First-principles data

DFT (r2SCAN) run on Pt6SnPb5 (#155), (0001)-plane biaxial strain: -2.25% (remark: without LO-TO splitting) finished: ω_max(Γ) = 172 1/cm
DFT (r2SCAN) run on SrSn3O4 (#190) (remark: has imaginary modes; without LO-TO splitting) finished: ω_max(Γ) = 648 1/cm
DFT-PBEsol run on Ir2B3 (#194) (remark: without LO-TO splitting) finished: ω_max(Γ) = 671 1/cm
SevenNet-l3i5 (machine-learned potential) run on CdMg2ZnS4 (P3m1) (remark: without LO-TO splitting) finished: ω_max(Γ) = 365 1/cm
r²SCAN+rVV10 run on stannous telluride (SnTe) (#166), (0001)-plane biaxial strain: +0.75% (remark: without LO-TO splitting) finished: ω_max(Γ) = 168 1/cm
DFT (r2SCAN) run on Ca2SF2 (#164) (remark: without LO-TO splitting) finished: ω_max(Γ) = 331 1/cm
DFT-PBEsol run on β1-trinickel silicide (remark: without LO-TO splitting) finished: ω_max(Γ) = 337 1/cm
DFT (r2SCAN) run on MgZnCdHgSe4 (#82) (remark: without LO-TO splitting) finished: ω_max(Γ) = 275 1/cm